Calculated properties

| formula | space group | method | result |
|---|---|---|---|
| K2AgCuTe2 | P-6m2, No. 187 | r²SCAN50 | unit cell volume (Z = 1) 181.9 Å³ |
| SrIn5 | P6/mmm | GGA-PBEsol | unit cell volume (Z = 1) 160.1 Å³ |
| Sr2CuTiO5 | P4mm | r²SCAN+U | unit cell volume 119.2 Å³; number of formula units Z 1; volume per atom 13.24 Å³ |
| Cu3Au-type Cu3Pd | - | GGA-PBE | unit cell volume (Z = 1) 51.54 Å³ |